crystal; space group; theory; result
Ag2HgI4; P-42m; r²SCAN + SOC; "valence split off energy 0.70 eV; valence spin splitting 0.00 meV; conduction spin splitting 0.00 meV; conduction spin splitting coefficient α 0.05 eV Å"
cubic SrHfO3; Pm-3m; r²SCAN + SOC; "valence split off energy 0.018 eV; valence spin splitting 0.00 meV; valence spin splitting coefficient α 0.00 eV Å; conduction split off energy 0.26 eV; conduction spin splitting 0.00 meV"
Tl2SI6; Fm-3m; r²SCAN + SOC; "valence split off energy 0.60 eV; valence spin splitting 0.00 meV; valence spin splitting coefficient α 0.00 eV Å; conduction spin splitting 0.00 meV; conduction spin splitting coefficient α 0.00 eV Å"
ZnBeTe2; P-4m2; r²SCAN + SOC; "valence split off energy 0.89 eV; valence spin splitting 0.00 meV; conduction spin splitting 0.00 meV; conduction spin splitting coefficient α 0.19 eV Å"
Ru2TiSi; Fm-3m; r²SCAN + SOC; "valence split off energy 0.082 eV; valence spin splitting 0.00 meV; valence spin splitting coefficient α 0.00 eV Å; conduction spin splitting 0.00 meV; conduction spin splitting coefficient α 0.00 eV Å"
Ag6TaVSe8; P-4m2; r²SCAN + SOC; "valence split off energy 0.063 eV; valence spin splitting 0.00 meV; valence spin splitting coefficient α 0.05 eV Å; conduction spin splitting 0.00 meV"
KNa2PSe4; P-421c; r²SCAN + SOC; "valence split off energy 0.20 eV; valence spin splitting 4 meV; valence spin splitting coefficient α 0.10 eV Å; conduction spin splitting 0.00 meV"
Mg3AsN; P4/mbm; r²SCAN + SOC; "valence split off energy 0.20 eV; valence spin splitting 0.00 meV; valence spin splitting coefficient α 0.00 eV Å; conduction spin splitting 0.00 meV; conduction spin splitting coefficient α 0.00 eV Å"
Cs2NaAlCl6; Fm-3m; r²SCAN + SOC; "valence split off energy 0.067 eV; valence spin splitting 0.00 meV; valence spin splitting coefficient α 0.00 eV Å; conduction spin splitting 0.00 meV; conduction spin splitting coefficient α 0.00 eV Å"
Zn4B6O12Se; I-43m; r²SCAN + SOC; "valence split off energy 0.12 eV; valence spin splitting 0.00 meV; conduction spin splitting 0.00 meV"
Na2CdTeS; P3m1; r²SCAN + SOC; "valence split off energy 0.59 eV; valence spin splitting 0.00 meV; conduction spin splitting 8 meV; conduction spin splitting coefficient α 0.46 eV Å"